Simulation summary

Rh2Pt7B (space group R3m, no. 160); GGA-PBE; unit cell volume (hexagonal axes) 433.8 Å³; number of formula units Z 3; volume per atom 14.46 Å³